Electrons in Ga7AlSb8 [F-43m] was studied in HSE06 + spin-orbit coupling, where its Seebeck coefficient at 900 K (doping 1e+18 per cm³) equals -511 μV/K, its Seebeck coefficient at 900 K (doping 1e+19 per cm³) equals -349 μV/K and its Seebeck coefficient at 900 K (doping 1e+20 per cm³) equals -184 μV/K.